Computed values

Task: estimate the MACE-MPA-0 (machine-learned potential) result for AgAlS2 (Pna2_1, orthorhombic).
Answer: conventional cell volume 351.0 Å³, number of atoms in the cell 16 and volume per atom 21.94 Å³

Q: What does DFT (PBEsol) give for Ba2BC2N2(CN) (R3m)?
A: The cell volume (hexagonal axes) is 484.6 Å³, the number of atoms in the cell is 27 and the volume per atom is 17.95 Å³.

Q: What does DFT (PBEsol) give for Rh10SnGe5 (Pm, monoclinic)?
A: The cell volume V is 226.6 Å³, the number of formula units Z is 1 and the volume per atom is 14.16 Å³.

Task: estimate the r²SCANh result for Bi11Sc12TaO48 (C2).
Answer: volume of the conventional unit cell (Z = 2) 1786 Å³ and volume per atom 12.40 Å³

Task: estimate the r2SCAN meta-GGA result for Sr2IrZn (P21/m).
Answer: unit cell volume 222.5 Å³, number of formula units Z 2 and volume per atom 27.81 Å³

Task: estimate the r2SCAN meta-GGA result for HfCoGa5 (P4/mmm, tetragonal).
Answer: volume of the unit cell 109.6 Å³, number of atoms in the cell 7 and volume per atom 15.66 Å³

Q: What does MACE-MPA-0 (machine-learned potential) give for Ru7Al3 (C2/m, monoclinic)?
A: The cell volume is 279.4 Å³ and the number of formula units Z is 2.

Task: estimate the r²SCAN+D4 result for AlSi2Te (P-3m1, trigonal).
Answer: volume of the conventional unit cell (8 atoms) 202.5 Å³

Task: estimate the BEEF-vdW result for MgBr2 (P-3m1, trigonal).
Answer: conventional cell volume 87.99 Å³, number of atoms in the cell 3 and volume per atom 29.33 Å³

Task: estimate the DFT (PBEsol) result for In4SbAs3 (P-43m, cubic).
Answer: cell volume 238.6 Å³ and number of formula units Z 1

Task: estimate the MACE-MPA-0+D3(BJ) (machine-learned potential) result for HgO (P3221).
Answer: cell volume V (Z = 3) 101.1 Å³ and volume per atom 16.84 Å³

Q: What does DFT (PBE) give for K2TaSbO6 (Fm-3m)?
A: The unit cell volume is 519.7 Å³, the number of atoms in the cell is 40 and the volume per atom is 12.99 Å³.